First-principles data

[r2SCAN+rVV10] Ba3SrZn2 (P4mm): log moment slope with log volume = 3.18, hydrostatic bulk modulus = 15.9 GPa